1L-PdSe2/TiTe2 interface by r2SCAN+rVV10 → unrelaxed work of separation 0.277 J/m², spacing 3.30 Å, work function of the contact 5.01 eV, change of vacuum level on adding the sheet 0.0124 eV
1L-BiOI/ZrSiS interface by r2SCAN+rVV10 → unrelaxed work of separation 0.234 J/m², spacing 3.512 Å, work function of the contact 4.842 eV, change of vacuum level on adding the sheet -0.065 eV
1L-PbI2/Ti(10-10) interface by r2SCAN+rVV10 (remark: the sheet didn't stay whole) → unrelaxed work of separation 2.251 J/m², spacing 2.272 Å, work function of the contact 3.946 eV, change of vacuum level on adding the sheet 0.417 eV
1L-ZrNCl/VSe2 interface by r2SCAN+rVV10 → unrelaxed work of separation 0.240 J/m², spacing 3.393 Å, work function of the contact 5.231 eV, change of vacuum level on adding the sheet -0.093 eV